## KRuO3 in R-3m, No. 166
GGA-PBEsol results
mean atomic volume: 14.1 Å^3/atom